DFT results

## Ga5Al3As8 in P1, neutral Li interstitial, 32-atom cell
DFT-r2SCAN results
largest shift of a host atom: 0.092 Å